Simulation summary

| Formula | Symmetry | Case | Functional | Direction-averaged lattice thermal conductivity κL at 300 K from dispersion-corrected r2SCAN [W/m-K] | Minimum over directions of the lattice thermal conductivity κl at 300 K from r2SCAN Boltzmann transport [W/m-K] | r2SCAN Boltzmann-transport lattice thermal conductivity anisotropy (highest/lowest direction) at 300 K | Mean relative phonon linewidth at 300 K (BTE, r2SCAN) [%] | Coherence fraction κC/(κP + κC) at 300 K from r2SCAN BTE calculations [%] |
|---|---|---|---|---|---|---|---|---|
| MgS | F-43m | temperature: 300 | Boltzmann equation in r²SCAN+rVV10 | 42.0 | 42.04 | 1.00 | 0.7 | 0.0 |